{"compound": "SrMgNi8Sn4", "space_group": "I422", "method": "r²SCAN", "formation energy [eV/atom]": -0.22}
{"compound": "HgK₂Cs₂Sb₂", "space_group": "R3̄m", "method": "PBEsol", "formation energy [eV/atom]": -0.44}
{"compound": "Ga₂Ni₃Y", "space_group": "Cmmm", "method": "LAK", "remark": "doubtful: it includes the strain energy of another functional's geometry", "formation energy [eV/atom]": -0.46}
{"compound": "CoIrNb₂", "space_group": "R3̄m", "method": "PBEsol", "remark": "doubtful", "formation energy [eV/atom]": -0.12}
{"compound": "Ca2CuIrO6", "space_group": "P-1", "method": "r²SCAN+U", "formation energy [eV/atom]": -1.88}
{"compound": "HgTi₂Cl₄", "space_group": "C2/m", "method": "r²SCAN", "remark": "doubtful: it includes the strain energy of another functional's geometry", "formation energy [eV/atom]": -1.48}
{"compound": "AuV₄SiC₂", "space_group": "P6̄m2", "method": "r²SCAN+SOC", "formation energy [eV/atom]": -0.54}
{"compound": "MnSc₃C₃", "space_group": "Cmcm", "method": "r²SCAN", "formation energy [eV/atom]": -0.52}